DFT results

crystal; symmetry; theory; remark; result
Ba3CaMg; Cmcm; PBEsol; -; "cell volume 942.5 Å³; number of formula units Z 4"
Cs1 La1 O2; R-3m, No. 166; r²SCAN; -; cell volume (hexagonal axes, Z = 3) 254.6 Å³
Ba1 Cu1 F4; P4/mbm, No. 127; PBE0; -; "cell volume 198.0 Å³; number of formula units Z 2"
C1 N1 Nb1 Ta1; P3m1, No. 156; WC; -; cell volume (4 atoms) 53.60 Å³
CaF2; Fm-3m; mBEEF; -; cell volume (Z = 4) 168.1 Å³
K2 P4 Sn1 Zn3; Cm, No. 8; r2SCAN+rVV10; -; "cell volume 451.8 Å³; number of atoms in the cell 20"
Ba1 Rb2 S4 Th1; P2/m, No. 10; PBEsol; -; cell volume (Z = 1) 249.1 Å³
bcc Ta; -; PBEsol; -; cell volume (2 atoms) 35.32 Å³
ScTi3N4; P63/mmc; GFN1-xTB (tight binding); -; cell volume (16 atoms) 154.9 Å³
face-centered cubic Rh; -; r²SCAN; -; "cell volume 55.06 Å³; number of atoms in the cell 4"
B4 Ca1 Ta1; P6/mmm, No. 191; r²SCAN; -; "cell volume (Z = 1) 62.16 Å³; volume per atom 10.36 Å³"
BaLa2Ga3; P4/mmm; BLYP; -; cell volume (6 atoms) 186.9 Å³
Ga1 In1 Sb2; P3m1, No. 156; MACE-MPA-0 (machine-learned potential); -; "cell volume 394.6 Å³; number of formula units Z 3"
Al1 Ni1 Sb1; F-43m, No. 216; LDA; -; "cell volume 199.5 Å³; number of formula units Z 4"
In1 Mn2 W1; P4/mmm, No. 123; rMS-RPBEl; doubtful; cell volume (4 atoms) 63.08 Å³
Ba3 H1; P6322, No. 182; r²SCAN; -; cell volume (8 atoms) 360.2 Å³
InBAsN; R3m; PBE+D3(BJ); -; cell volume (hexagonal axes, Z = 3) 179.1 Å³
ThCr2Si2-type NpCo2Si2; -; LDA; not the ground state; cell volume (10 atoms) 137.1 Å³
Ba2 Ca1 S3; P-3m1, No. 164; r2SCAN+D4; -; "cell volume (Z = 1) 175.9 Å³; volume per atom 29.32 Å³"
Ag1 Br4 F24 Na1 Nb4; P-1, No. 2; rev-vdW-DF2; -; cell volume (34 atoms) 597.0 Å³
Cd3SnTe4; P4/mmm; r²SCAN; -; "cell volume (8 atoms) 232.8 Å³; volume per atom 29.10 Å³"
Ba1 Na2 Pb1; F-43m, No. 216; BEEF-vdW; -; "cell volume 581.1 Å³; number of formula units Z 4; volume per atom 36.32 Å³"
Ag1 Bi16 Lu15 O48; P1, No. 1; HSEsol; -; cell volume (80 atoms) 1200 Å³
In1 Ni4 U1; F-43m, No. 216; r²SCAN; -; cell volume (Z = 4) 343.7 Å³